Simulation summary

compound & symmetry & method & remark & result \\
\hline
SnPt$_2$Np$_2$ & P4/mbm, no. 127 & DFT (PBEsol) & - & cell volume V (10 atoms) 212.7 Å³ \\
ZnEu$_2$Ge$_2$OS$_6$ & P$\bar{4}$2$_1$m, no. 113 & r2SCAN+rVV10 & - & volume of the conventional unit cell (24 atoms) 529.9 Å³ \\
BiScPb$_2$O$_6$ & Fm$\bar{3}$m, no. 225 & DFT-LDA & - & volume of the unit cell (Z = 4) 545.8 Å³ \\
GeSnO$_3$ & Pm$\bar{3}$m, no. 221 & HSE06 hybrid DFT & - & volume of the conventional unit cell 64.17 Å³; number of formula units Z 1 \\
PbSnO3 & P4mm & DFT-LDA & - & unit cell volume (Z = 1) 68.36 Å³ \\
Cu2ZnO4 & I41/amd & r2SCAN meta-GGA & - & unit cell volume (Z = 4) 305.8 Å³ \\
Ba3B2Se6 & C2/c & r2SCAN+rVV10 & - & unit cell volume (Z = 4) 1236 Å³; volume per atom 28.10 Å³ \\
Cd4SSeTe2 & Pmm2 & vdW-DF-C09 & - & volume of the conventional unit cell 194.6 Å³; number of formula units Z 1 \\
Ba2TiRuO6 & P4/mmm & DFT (PBE) & - & cell volume V (10 atoms) 132.0 Å³ \\
Co$_2$FeB$_4$ & Immm, no. 71 & HISS & doubtful & volume of the unit cell (14 atoms) 107.9 Å³ \\
Zr$_6$Si$_2$BC & C2/m, no. 12 & PET-OMat-S (machine-learned potential) & - & unit cell volume 351.8 Å³; number of atoms in the cell 20 \\
In$_2$Ag$_2$Te$_3$Se & Fmm2, no. 42 & DFT (PBEsol) & - & volume of the conventional unit cell 1007 Å³; number of atoms in the cell 32 \\
Ag$_2$MgSiSe$_4$ & I$\bar{4}$2m, no. 121 & PET-OMat-S (machine-learned potential) & - & volume of the conventional unit cell (Z = 2) 413.2 Å³ \\
BaLuGaO2Se2 & P21/c & r2SCAN+rVV10 & - & unit cell volume 620.8 Å³; number of atoms in the cell 28 \\
Co$_3$Si & Pmmn, no. 59 & r2SCAN+rVV10 & - & unit-cell volume 83.75 Å³; number of atoms in the cell 8 \\
MoSeTe & P63mc & PBE+D3(BJ) & - & cell volume V (6 atoms) 130.1 Å³; volume per atom 21.68 Å³ \\
Mn$_4$SiC$_2$As & P$\bar{6}$m2, no. 187 & DFT-LDA & not the ground state; doubtful & conventional cell volume 80.77 Å³; number of formula units Z 1; volume per atom 10.10 Å³ \\
cubic calcium hexafluorozirconate & Fm$\bar{3}$m, no. 225 & r2SCAN+D3(BJ)+SOC & - & volume of the conventional unit cell 617.6 Å³; number of formula units Z 4 \\
RhWO2S2 & Cmmm & DFT (PBEsol) & - & volume of the unit cell 168.6 Å³; number of atoms in the cell 12 \\
Ti$_4$Se$_5$ & I4/m, no. 87 & TM & - & cell volume 329.7 Å³; number of formula units Z 2 \\
TlScGeCl$_6$ & P312, no. 149 & PET-MAD-S 1.6 (machine-learned potential) & - & unit cell volume (9 atoms) 277.0 Å³; volume per atom 30.77 Å³ \\
Al$_4$CdRu$_3$ & Pmmm, no. 47 & r2SCAN meta-GGA & - & volume of the unit cell (Z = 1) 113.1 Å³ \\
Hf3CoPd2Ge3 & Amm2 & PET-OMat-S (machine-learned potential) & - & conventional cell volume 297.0 Å³; number of atoms in the cell 18 \\
SnTi$_3$ & Pm$\bar{3}$m, no. 221 & HSE06 hybrid DFT & - & volume of the conventional unit cell (4 atoms) 71.26 Å³; volume per atom 17.81 Å³ \\
Cu$_3$Pt & Pm$\bar{3}$m, no. 221 & B3LYP & - & unit cell volume 53.96 Å³; number of atoms in the cell 4 \\
Mg2AsI & P3m1 & PET-OMat-S (machine-learned potential) & - & unit-cell volume 109.1 Å³; number of formula units Z 1; volume per atom 27.28 Å³ \\
CrWSb4 & I422 & r2SCAN meta-GGA & - & conventional cell volume (12 atoms) 252.9 Å³ \\
VMnCsO$_4$ & F$\bar{4}$3m, no. 216 & r2SCAN+U & - & unit cell volume (28 atoms) 624.1 Å³ \\
U$_2$Tl$_7$KO$_{10}$ & Cm, no. 8 & r2SCAN meta-GGA & - & unit cell volume (Z = 2) 777.6 Å³ \\
AlNaP$_8$ & P$\bar{1}$, no. 2 & r2SCAN+rVV10 & - & unit cell volume 193.8 Å³; number of formula units Z 1; volume per atom 19.38 Å³ \\
Heusler SnPd$_2$Hf & - & PBEsol+D3(BJ)-ATM & - & volume of the conventional unit cell (16 atoms) 270.2 Å³ \\
NbTlTeO$_6$ & Ima2, no. 46 & r2SCAN meta-GGA & - & volume of the unit cell (Z = 4) 549.4 Å³ \\